First-principles data

DFT-r2SCAN predicts that Ca2Cu2HfS5 in C2/m (at a temperature of 300 K) has a median mean free path of heat-carrying phonons of 15 nm, a median speed of heat-carrying phonons of 2.3 km/s and a thermal-conductivity-weighted median phonon lifetime of 6.4 ps. DFT-r2SCAN gives AlCrS3 in Pnma (at 300 K) a median mean free path of heat-carrying phonons of 100 nm, a median speed of heat-carrying phonons of 2.9 km/s and a thermal-conductivity-weighted median phonon lifetime of 34 ps. DFT-r2SCAN predicts that PdGeF6 in P-31c (at a temperature of 600 K) has a median mean free path of heat-carrying phonons of 21 nm, a median speed of heat-carrying phonons of 2.6 km/s and a thermal-conductivity-weighted median phonon lifetime of 6.9 ps. r²SCAN+rVV10 gives CsAu3Se2 in P-3m1 (at a temperature of 300 K) a median mean free path of heat-carrying phonons of 7.3 nm, a median speed of heat-carrying phonons of 1.1 km/s and a thermal-conductivity-weighted median phonon lifetime of 6.1 ps. r²SCAN+rVV10 gives Sn5Se4 in P21/c (at a temperature of 300 K) a median mean free path of heat-carrying phonons of 8.3 nm, a median speed of heat-carrying phonons of 1.2 km/s and a thermal-conductivity-weighted median phonon lifetime of 6.8 ps. r²SCAN+rVV10 gives monoclinic GeP (at a temperature of 600 K) a median mean free path of heat-carrying phonons of 47 nm, a median speed of heat-carrying phonons of 2.4 km/s and a thermal-conductivity-weighted median phonon lifetime of 17 ps. r²SCAN+U predicts that Ba2Fe(BO3)2 in P-1 (at a temperature of 300 K) has a median mean free path of heat-carrying phonons of 12 nm, a median speed of heat-carrying phonons of 2.3 km/s and a thermal-conductivity-weighted median phonon lifetime of 4.6 ps. DFT-r2SCAN predicts that Pb2UO2(PO4)2 in P-1 (at a temperature of 300 K) has a median mean free path of heat-carrying phonons of 12 nm, a median speed of heat-carrying phonons of 1.7 km/s and a thermal-conductivity-weighted median phonon lifetime of 8.0 ps. DFT-r2SCAN gives α-LiSiON (at a temperature of 300 K) a median mean free path of heat-carrying phonons of 73 nm, a median speed of heat-carrying phonons of 5.1 km/s and a thermal-conductivity-weighted median phonon lifetime of 12 ps. DFT-r2SCAN gives TlYbS2 in R-3m (at a temperature of 300 K) a median mean free path of heat-carrying phonons of 11 nm, a median speed of heat-carrying phonons of 1.5 km/s and a thermal-conductivity-weighted median phonon lifetime of 6.8 ps. DFT-r2SCAN gives Ca3In2P4 in Pnnm (at a temperature of 300 K) a median mean free path of heat-carrying phonons of 34 nm, a median speed of heat-carrying phonons of 2.8 km/s and a thermal-conductivity-weighted median phonon lifetime of 9.9 ps. DFT-r2SCAN predicts that NdCrOSe2 in C2/m (at a temperature of 300 K) has a median mean free path of heat-carrying phonons of 29 nm, a median speed of heat-carrying phonons of 2.3 km/s and a thermal-conductivity-weighted median phonon lifetime of 12 ps.